Computed values

AgLa2Y (I-4m2) was studied in HSE06, where its lowest zone-centre optic mode frequency (negative when imaginary) equals -40.45 cm-1.